First-principles data

LAK gives tetragonal Au2 Er1 (space group I4/mmm) a cell volume of 129.5 Å³, a number of formula units Z of 2 and a volume per atom of 21.58 Å³.
r2SCAN+rVV10 gives rhombohedral Ca1 Mg1 Sc2 Zn4 (space group R-3m) a cell volume (hexagonal axes, 24 atoms) of 458.2 Å³.
vdW-DF3-opt2 gives orthorhombic Au1 Cd1 Cs1 Te2 (space group Cmme) a cell volume (Z = 4) of 720.4 Å³.
GGA-PBE gives hexagonal Li1 Rb1 Te1 (space group P6_3/mmc) a cell volume of 209.1 Å³ and a number of atoms in the cell of 6.